Simulation summary

We ran r²SCAN+U on Li2MnGeO4 (Pmn21) and found that its density-of-states mass of conduction electrons is 0.45 m_0, its effective conduction band density of states (300 K) is 7.5e+18 per cm³, its separation between the lowest conduction band and the next one of the same spin is 2.19 eV, its m_h is 19 m_0, its density of states effective mass of holes is 18 m_0 and its N_v at 300 K is 2e+21 per cm³.

When Cs5P2I (I4/mcm) is calculated with r²SCAN+rVV10, the density-of-states mass of conduction electrons is 1.3 m_0, the effective conduction band density of states (300 K) is 3.6e+19 per cm³, the energy separation to the next conduction band is 0.25 eV, the m_h is 0.81 m_0, the density of states effective mass of holes is 2.6 m_0 and the N_v at 300 K is 1.1e+20 per cm³.

When Li2BiPaO6 (R-3) is calculated with DFT-r2SCAN, the density-of-states mass of conduction electrons is 5.5 m_0, the effective conduction band density of states (300 K) is 3.2e+20 per cm³, the energy separation to the next conduction band is 1.20 eV, the m_h is 1.3 m_0, the density of states effective mass of holes is 3.7 m_0 and the N_v at 300 K is 1.8e+20 per cm³.

When Ag2SeBr8 (P-1) is calculated with r²SCAN+rVV10, the density-of-states mass of conduction electrons is 1.2 m_0, the effective conduction band density of states (300 K) is 3.3e+19 per cm³, the energy separation to the next conduction band is 0.59 eV, the m_h is 1.7 m_0, the density of states effective mass of holes is 2.0 m_0 and the N_v at 300 K is 7.2e+19 per cm³.

When LiCuNb2O6 (R3) is calculated with DFT-r2SCAN, the density-of-states mass of conduction electrons is 7.3 m_0, the effective conduction band density of states (300 K) is 5e+20 per cm³, the energy separation to the next conduction band is 0.00 eV, the m_h is 5.5 m_0, the density of states effective mass of holes is 17 m_0 and the N_v at 300 K is 1.7e+21 per cm³.

When KNaCe2Se4 (P2/m) is calculated with r²SCAN+rVV10, the density-of-states mass of conduction electrons is 20 m_0, the effective conduction band density of states (300 K) is 2.3e+21 per cm³, the separation between the lowest conduction band and the next one of the same spin is 0.00 eV, the density of states effective mass of holes is 25 m_0, the N_v at 300 K is 3.2e+21 per cm³ and the splitting between the top valence band and the next same-spin band is 0.21 eV.

When RaAl(BO3)F2 (P-62c) is calculated with DFT-r2SCAN, the density-of-states mass of conduction electrons is 0.41 m_0, the effective conduction band density of states (300 K) is 6.7e+18 per cm³, the energy separation to the next conduction band is 1.72 eV, the m_h is 6.3 m_0, the density of states effective mass of holes is 18 m_0 and the N_v at 300 K is 2e+21 per cm³.

We ran r²SCAN+rVV10 on BaGeTe3 (C2/m) and found that its density-of-states mass of conduction electrons is 0.84 m_0, its effective conduction band density of states (300 K) is 1.9e+19 per cm³, its energy separation to the next conduction band is 0.00 eV, its m_h is 0.53 m_0, its density of states effective mass of holes is 0.75 m_0 and its N_v at 300 K is 1.6e+19 per cm³.